Calculated properties

At the DFT (r2SCAN) level, Y5Si2Bi in #140 shows a magnetic ordering temperature in the mean-field approximation of 209 K, a paramagnetic Curie–Weiss temperature of 203 K and a spin-wave bandwidth of 423 meV.
At the r2SCAN+U level, FeV(PO4)2F2 in #2 shows a magnetic ordering temperature in the mean-field approximation of 32 K, a paramagnetic Curie–Weiss temperature of -33 K, a spin-wave bandwidth of 3.4 meV, a speed of the fastest magnons of 2.4 km/s and a minimum spin-wave velocity of 0.28 km/s.
At the DFT (r2SCAN) level, Sr3SnRuO7 in I4mm shows a magnetic ordering temperature in the mean-field approximation of 462 K, a paramagnetic Curie–Weiss temperature of 462 K and a spin-wave bandwidth of 361 meV.
According to r2SCAN+U, FeAlF6 in #148 has a magnetic ordering temperature in the mean-field approximation of 5.8 K and a paramagnetic Curie–Weiss temperature of -12 K.